Calculated properties

r²SCAN+rVV10 predicts that Ca2PbI6 (R-3m) has a mean atomic volume of 41.0 Å³/atom.
r2SCAN gives the (110) surface of ZrFeRhGa (F-43m) (6.5 Å film) a surface energy per unit area of 1.71 J/m².
PET-OMAD-S (machine-learned potential) predicts that TaCo2Al (P4/mmm) has a single-crystal elastic constant C44 of 96.47 GPa, a Poisson's ratio (Voigt–Reuss–Hill average) of 0.311, a polycrystalline P-wave velocity of 5.393 km/s, a vt (polycrystal) of 2.825 km/s and a Debye temperature from elastic constants of 405.7 K.
r²SCAN+U gives KCe2I6 (P-31m) a net spin moment of 0.00 μB per atom.
HSE06 predicts that Sr2Eu2Bi2O (I4/mmm) has a calculated bandgap of 0.65 eV.
GAM gives a neutral sulfur vacancy (VS) in Co2AuS4 (I4_1/amd) (28-site supercell) a mean density of states in a window of roughly ±0.4 eV centred on EF of 0.535 states/eV per atom.
r²SCAN+rVV10 with HSE06 band edges predicts that MgAs4(100) grown on ZnSe(110) has a valence band offset (MgAs4 relative to ZnSe) of 1.03 eV and a conduction band offset (MgAs4 relative to ZnSe) of 0.09 eV.
r2SCAN gives Sr4HgF10 (I4/m) an electron DOS effective mass of 1.0 mₑ, a 300 K effective density of conduction-band states NC of 2.6e+19 cm⁻³, an energy separation between the two lowest conduction bands of 4.03 eV, a mh of 6.0 mₑ, a valence band DOS mass of 10 mₑ and a NV (300 K) of 7.9e+20 cm⁻³.
r2SCAN predicts that NaTlCd2O4 (I4/mmm) has a ΔE_hull of 17 meV per atom, a cohesive energy (E_coh) of 3.30 eV per atom, a ρ of 8.21 g/cc and a formation enthalpy with spin-orbit coupling of -1.203 eV per atom.
r2SCAN predicts that Cd substituting for In in CuIn (P63/mmc) (1 in 12) (remark: doubtful) has a mean density of states in a window of roughly ±0.4 eV centred on EF of 0.357 states/eV per atom.
r²SCAN+U gives ZnFeSnO4 (P4_122) a valence-band separation Ev1 − Ev2 within the VBM spin channel of 0.06 eV.
HSE06 gives YNb2O6 (C2/m) a highest Nb on-site moment magnitude within atom-centered spheres of 0.22 Bohr magnetons.
r2SCAN gives YPd2Sn (P2_1/m) a density of states at the Fermi level with spin-orbit coupling of 0.42 per eV per atom.
PBEsol gives B2 TaRu (Pm-3m) (remark: doubtful: two programs disagree under PBEsol) an imaginary refractive index (193 nm) of 3.231.
r2SCAN gives SrPdIn6 (P4/mmm) a volume-specific absorption cross-section σ_abs/V of a small sphere in H₂O (400–700 nm) of 13 μm²/μm³ and a volume-specific absorption cross-section σ_abs/V of a small sphere in H₂O (700–1350 nm) of 5.1 μm²/μm³.
PBEsol+D3(BJ) predicts that BCl3 (P6_3/m) (1 GPa) (remark: without LO-TO splitting) has an ω_max(Γ) of 930 cm⁻¹.
r2SCAN predicts that CsC8 (P6/mmm) has an Eliashberg coupling constant λ of 0.38, a share of the total EPC constant due to the three lowest-frequency phonon branches of 30 %, a superconducting transition temperature of 0.22 K, a Tc^aniso of 0.35 K, a McMillan Tc of 0.55 K and an Allen–Dynes Tc of 0.56 K.
r²SCAN+rVV10 predicts that C20H13N3S (P-1) has a ΔE_hull of 224 meV per atom, a cohesive energy (E_coh) of 5.40 eV per atom and a ρ of 1.44 g/cc.
r2SCAN gives In2GeS4 (Pnma) a r.m.s. amplitude of vibration of sulfur parallel to the a axis at 298 K of 0.114 Å, a √⟨u_b²⟩ of S at 298 K of 0.102 Å and a u_rms of S along c at 298 K of 0.111 Å.
r2SCAN gives Ca3Pt4Si4 (Immm) an elastic constant C44 of 41.8 GPa, an elastic constant C55 of 51.4 GPa and an elastic constant C66 of 16.2 GPa.
mBEEF gives GaAlB2N4 (R3m) (biaxially strained by -1% in the (0001) plane) a calculated Eg (direct) of 4.048 eV.
r²SCAN+SOC gives positive charge carriers (holes) in AgAsO3 (C2/m) (remark: The undoped crystal's own electrons and holes change the coefficient by 10 μV/K or more up to 10¹⁹ per cm³ at 900 K, and the second set's often at heavier doping and lower temperature too. Those values, of which some even have their sign reversed, hang on the gap, and on giving electrons and holes the same relaxation time. r2SCAN usually makes a gap too narrow. HSE06 gives these bands a gap of 1.97 eV) a peak relaxation-time-normalized power factor at room temperature of 14 ×10¹⁰ W/(m K² s), a peak relaxation-time-normalized power factor at 600 K of 28 ×10¹⁰ W/(m K² s) and a peak relaxation-time-normalized power factor at 900 K of 38 ×10¹⁰ W/(m K² s).
r2SCAN gives Sn23O44 (P2/m) (gap: G0W0, wavelength: 589, thickness: 500) a calculated Kane parameter Ep for the transition across the lowest direct bandgap of 0.51 eV.
r²SCAN+U predicts that Ba2MgV2Si4O14 (P1) has a net spin moment of 0.17 μB per atom.
phonons at Γ and the response to a field (r²SCAN) gives Mg2ZnO3 (P-3m1) a static dielectric constant εs (AMSET input) of 13.5 and an effective polar phonon energy of 76 meV.
r2SCAN gives Ba2Ni2Zn7 (P-1) a Ba 5d projected DOS at the Fermi level (states/eV per Ba atom) of 0.71, a Ni 3d projected DOS at the Fermi level (states/eV per Ni atom) of 0.46 and a Zn 3d projected DOS at the Fermi level (states/eV per Zn atom) of 0.007.
HSE06 gives holmium on the zinc site (Ho_Zn) in brannerite-type ZnV2O6 (remark: 4f levels left out) a (+/0) CTL above the VBM of 2.53 eV and a (+/0) CTL below the CBM of 1.29 eV.
r2SCAN predicts that MnPd2Pt8 (C2/m) has a Mn–Pt nearest-neighbor distance of 2.71 Å, a nearest-neighbour Pt–Pt distance of 2.73 Å and a Pd–Pt nearest-neighbor distance of 2.75 Å.
r²SCAN+SOC predicts that MgMnPdAu (F-43m) has a magnetocrystalline anisotropy coefficient of 3.48 MJ/m³ and a magnetic anisotropy energy (MAE) of 1.4 meV per magnetic atom.
r²SCAN+rVV10 predicts that PbAl2I2Br6 (C2/m) has an elastic constant C44 of 4.9 GPa, an elastic constant C55 of 6.6 GPa, an elastic constant C66 of 4.3 GPa, an elastic constant C15 of -0.1 GPa, an elastic constant C25 of -1.0 GPa and an elastic constant C35 of 2.2 GPa.
PBEsol gives HfTiPd2Cu2Al2 (P-4m2) a lowest q = 0 optical phonon frequency ν_opt (minus sign if imaginary) of 47.04 cm⁻¹, a phonon-limited in-plane resistivity ρab at room temperature of 44.19 uOhm cm, a c-axis ρe-ph at room temperature of 47.46 uOhm cm, an electron-phonon coupling constant λ of 0.445 and an electron mean free path (EMFP) at room temperature of 4.217 nm.
r2SCAN gives the CaMn2Bi2 (001) surface (P2_1/m) (top layer Bi, then Mn) a vertical relaxation of surface bismuth (negative towards the centre of the slab) of 0.02 Å.